First-principles data

## SrPdO₂ [Cmcm]
DFT-r2SCAN results
formation energy from the elements: -1.79 eV atom⁻¹

## lithium gallate [Pmc2₁]
DFT-r2SCAN results
formation energy from the elements: -2.21 eV atom⁻¹